Computed values

ZnBeGe2N4 (space group I-4) / r²SCAN / largest component of the Pockels tensor: 0.19 pm/V / (n³r)_max: 2.28 pm/V / maximum electro-optic figure of merit n³r/ε (ε along the field): 0.24 pm/V
tetragonal CaLaRh$_4$Ge$_4$ (space group P4/mmm) / r²SCAN / absorptive part of the interband relative permittivity at 3 eV: 12 / absorptive part of the interband relative permittivity at 5 eV: 7.0
monoclinic Cs$_3$GaP$_2$ (space group P2$_1$/c) / r2SCAN+rVV10 / phosphorus 3p band centre (filled states only, valence band top at zero): -1.32 eV
tetragonal Cs$_2$(SH)Cl (space group P4/nmm) / r2SCAN+rVV10 / computed direct band gap: 4.22 eV
orthorhombic Co$_3$PdPt$_2$ (space group Amm2), spin-restricted / GGA-PBEsol / computed band gap E$_g$: 0.00 eV
GaAlSb2 (space group Pmn21) / PBEsol+D3(BJ) / computed band gap E$_g$: 0.47 eV
monoclinic Sr$_2$VF$_6$ (space group P2$_1$/c) / r2SCAN+U / energy above hull (E$_{hull}$): 67 meV per atom / density ρ: 4.17 g/cm³
Rb2ZrCl8 (space group C2/m) / r2SCAN+rVV10 / volume per atom: 31.6 Å3/atom
orthorhombic Sr$_3$Cu$_4$Si$_4$ (space group Immm) / r²SCAN / bulk modulus B: 74 GPa
orthorhombic NaP (sodium monophosphide) (space group P2$_1$2$_1$2$_1$) / r²SCAN / κ$_L$ along a at 300 K (BTE, r2SCAN): 1.37 W/mK / lattice thermal conductivity along the b axis at 300 K (BTE, r2SCAN): 0.89 W/mK / c-axis lattice thermal conductivity at 300 K from the Boltzmann transport equation with r2SCAN: 0.91 W/mK / mean free path above which phonons carry half of the heat at 300 K (Boltzmann transport, r²SCAN): 5.7 nm / κ$_L$ (avg., isotopically pure, 300 K, r2SCAN-BTE): 1.06 W/mK / 4ph scattering rate Γ$_{4ph}$ normalised by the total rate for heat-carrying modes at 300 K (BTE with r2SCAN force constants): 15.2 %
orthorhombic CrFe$_4$Ga (space group Imma) / r2SCAN with spin–orbit coupling / total spin magnetisation (μ₀M_spin): 1.18 T
BaAl4Sb2O12 (space group I4/m), holes / r2SCAN with spin–orbit coupling / Seebeck coefficient (1e+18 cm⁻³ doping, 600 K): 676 μV/K / Seebeck coefficient (1e+19 cm⁻³ doping, 600 K): 477 μV/K / Seebeck coefficient (1e+20 cm⁻³ doping, 600 K): 281 μV/K / Seebeck coefficient (1e+21 cm⁻³ doping, 600 K): 94 μV/K
monoclinic Hf$_2$NiSi$_2$ (space group C2/m), under biaxial strain of -1.2% in the (001) plane / r²SCAN / maximum first-shell Ni–neighbour separation r$_{max}$: 2.407 angstrom / ε$_⊥$ (normal to the (001) plane): 1.020 %
tetragonal Ag$_2$BeSiSe$_4$ (space group I-4) / r²SCAN / energy above hull (E$_{hull}$): 17 meV per atom / cohesive energy (E$_{coh}$): 3.52 eV atom⁻¹ / density ρ: 5.29 g/cm³
trigonal Cd$_2$SnS$_2$Se (space group P3m1) / DFT-LDA / enthalpy of formation: -0.54 eV atom⁻¹
triclinic C$_{12}$H$_2$AgBr$_2$N$_4$ (space group P-1) / r2SCAN with spin–orbit coupling (remark: The undoped crystal's own electrons and holes change the coefficient by 10 μV/K or more up to 10¹⁸ per cm³ at 300 K, up to 10²⁰ at 600 K and up to 10²⁰ at 900 K, and the second set's often at heavier doping and lower temperature too. Those values hang on the gap, and on giving electrons and holes the same relaxation time. r2SCAN usually makes a gap too narrow. HSE06 gives these bands a gap of 0.55 eV) / electrical conductivity per relaxation time σ/τ of the undoped material at 300 K: 0.0092 ×10¹⁸ per Ω m s / electrical conductivity per relaxation time σ/τ of the undoped material at 600 K: 0.41 ×10¹⁸ per Ω m s / electrical conductivity per relaxation time σ/τ of the undoped material at 900 K: 1.4 ×10¹⁸ per Ω m s
cubic Sc$_2$CuAu (space group Fm-3m) / r²SCAN / DOS(E$_F$) (with SOC): 0.56 per eV per atom
triclinic C$_6$H$_{14}$S$_2$Te (space group P-1) / r2SCAN+rVV10 / energy above hull (E$_{hull}$): 37 meV per atom / cohesive energy (E$_{coh}$): 3.97 eV atom⁻¹ / density ρ: 1.90 g/cm³ / formation energy per atom including spin-orbit coupling: -0.159 eV atom⁻¹
orthorhombic CaNiAu$_5$As$_3$ (space group Cmc2$_1$) / r²SCAN / computed band gap E$_g$: 0.00 eV
monoclinic MnVF$_4$ (space group P2$_1$/c) / r2SCAN+U / elastic modulus c$_{46}$: -24.6 GPa
BaGe6N8 (space group Imm2), electrons / HSE06 with spin–orbit coupling / (PF/τ)_max (300 K): 7.6 ×10¹⁰ W/(m K² s) / (PF/τ)_max (600 K): 22 ×10¹⁰ W/(m K² s) / (PF/τ)_max (900 K): 35 ×10¹⁰ W/(m K² s)
rhombohedral Cu$_3$TeO$_3$F$_3$ (space group R3) / r²SCAN / enthalpy of formation: -1.18 eV atom⁻¹
orthorhombic tridymite (silica) (space group C222$_1$), at a pressure of 1.5 GPa / HSE06+BSE / exciton binding energy (lowest direct state): 1.360 eV / refractive index at λ = 589 nm from the Bethe–Salpeter equation: 1.584 [measured: SiO2 (quartz) at ambient pressure: refractive index 1.544 (at 589 nm, uniaxial crystal); SiO2 (α-quartz, P3121) at ambient pressure: exciton binding energy 0.6 eV (single crystal, approximate, absorption edge minus first exciton peak)]
triclinic Sr$_2$AgIrO$_6$ (space group P-1) / r²SCAN / bulk modulus B: 100 GPa
orthorhombic La$_2$Pt$_4$Ga$_3$ (space group Cmce) / r²SCAN / plasma frequency: 2.82 eV / square root of the mean-square Fermi velocity: 3.39 ×10⁵ m/s / ρ$_0$ × λ: 23.0 ×10⁻¹⁶ Ω m² / lowest plasma frequency ω$_p$: 2.45 eV / ω$_p$,max: 3.15 eV / ρλ product along the best axis: 18.6 ×10⁻¹⁶ Ω m²
orthorhombic Dy$_3$Ag$_4$Sn$_4$ (space group Immm) / r²SCAN / Dy-5d N(E$_F$) per eV per Dy atom: 0.39 / Ag-4d N(E$_F$) per eV per Ag atom: 0.040 / Sn-5s N(E$_F$) per eV per Sn atom: 0.013 / Sn-5p N(E$_F$) per eV per Sn atom: 0.17
Cr2Zn2Al7 (space group C2/m) / r²SCAN / zz component of the Cr electric-field-gradient tensor in its principal axis system: 1.73 ×10²¹ V/m² / EFG asymmetry parameter η at the Cr site: 0.35 / size of the Cr NMR quadrupolar coupling C$_Q$: 6.29 MHz / max. NQR freq. (Cr): 3.21 MHz / zz component of the Zn electric-field-gradient tensor in its principal axis system: 5.27 ×10²¹ V/m² / EFG asymmetry parameter η at the Zn site: 0.35
hexagonal Ag$_2$AlGaO$_4$ (space group P-6m2), (2+2) SL / HSE / density ρ: 6.760 g/cm³ / mean nearest-neighbour (NN) spacing: 1.996 angstrom / cell parameter a: 2.945 angstrom / cell length c: 24.62 angstrom / average distance from Al to its 6 nearest neighbors: 1.942 angstrom / average distance from Ga to its 6 nearest neighbors: 1.982 angstrom
orthorhombic P (010)/cubic GaSb (100) interface / r2SCAN+rVV10 / work per unit area to separate the interface into two free surfaces: 0.44 J m-2 / shortest interatomic distance across the interface: 2.70 angstrom / interfacial dipole: 0.04 eV
hexagonal SrAu$_3$Ga$_2$ (space group P6/mmm) / GGA-PBEsol / lowest optical-branch frequency at the BZ center (negative for an imaginary mode): 32.40 cm-1
hexagonal SrAg$_5$ (10-10)/delafossite CuCrO$_2$ (1-102) interface / r2SCAN+rVV10 / shortest interatomic distance across the interface: 2.31 angstrom / interfacial dipole: -0.96 eV
orthorhombic YBi$_2$NpO$_8$ (space group Cmmm) / r²SCAN / nearest-neighbour Np–O distance: 1.88 angstrom / nearest-neighbour Bi–O distance: 2.18 angstrom / nearest-neighbour Y–O distance: 2.29 angstrom